First-principles data

| compound | space group | system | theory | remark | result |
|---|---|---|---|---|---|
| KLiPaCl6 | P-31c | - | r2SCAN+rVV10 shifted to the HSE06 gap | - | onset of direct absorption at 1 per μm 4.86 eV; computed onset above band gap 1.39 eV; onset of direct absorption at 10 per μm 5.02 eV; direct absorption at 589 nm 0.00 per μm; efficiency of an ideal solar cell 0.5 μm thick by direct absorption 0.2 % |
| Ba$_2$ZnN$_2$ | I4/mmm | Zn$_{N}$ center, in the growth that favours it most | r2SCAN with HSE06 band edges | further charges may be stable | formation energy with Fermi level at valence band top (charge -2) 5.43 eV; formation energy with Fermi level at valence band top (charge -3) 7.08 eV |
| Ba5HfN4F2 | Amm2 | - | r²SCAN | signs depend on the cell's orientation | piezoelectric strain coefficient (d15) 14.7 pC/N; piezoelectric strain coefficient (d24) -39.3 pC/N; piezoelectric strain coefficient (d31) 9.6 pC/N; piezoelectric strain coefficient (d32) -9.8 pC/N; piezoelectric strain coefficient (d33) -3.9 pC/N |
| Zr$_3$GeC$_2$ | P6$_3$/mmc | - | r²SCAN | - | plasma frequency 4.58 eV; rms Fermi velocity 6.95 ×10⁵ m/s; resistivity times mean free path 17.0 ×10⁻¹⁶ Ω m²; lowest plasma frequency 4.23 eV; highest plasma frequency 4.74 eV; resistivity times mean free path along best axis 16.1 ×10⁻¹⁶ Ω m² |
| Mg3Zn2 | P42/mnm | - | r²SCAN | - | formation energy -0.10 eV per atom |
| Zn$_7$Ga$_2$ | P$\bar{3}$1m | - | r²SCAN | metallic, and in good metals electrons carry most of the heat | bulk over shear modulus 6.79; longitudinal sound speed 3.60 km/s; transverse sound speed 1.26 km/s; mean sound speed 1.44 km/s; Debye temperature 173 K; minimum lattice thermal conductivity 0.56 W/(m K) |
| Ca$_4$RhCu$_3$ | Pmm2 | - | r²SCAN | metallic, and in good metals electrons carry most of the heat | bulk over shear modulus 2.03; longitudinal sound speed 4.20 km/s; transverse sound speed 2.29 km/s; mean sound speed 2.56 km/s; Debye temperature 267 K; minimum lattice thermal conductivity 0.60 W/(m K) |
| SrP$_2$O$_6$ | P2$_1$/c | - | r²SCAN | - | electron mass (along a) 0.50 m_e; electron mass (along b) 0.51 m_e; electron mass (normal to the ab plane) 0.55 m_e |
| CaGaSbO5 | C2/c | - | r²SCAN | - | distance to the next valence band 0.22 eV |
| RbNbO$_3$ | R3m | - | PBEsol | - | lowest optical phonon at the zone centre (negative if imaginary) 159.7 cm⁻¹; mean electronic relative permittivity 5.340; long-wavelength refractive index (mean over directions) 2.311; birefringence (extraordinary less ordinary index) -0.125 |
| Sc2RuIn | P4/mmm | - | r²SCAN | - | lowest optical phonon at the zone centre (negative if imaginary) 110.2 cm⁻¹ |
| Ca$_3$LaV$_4$O$_{12}$ | Pm | - | HSE06 | - | computed band gap 0.00 eV |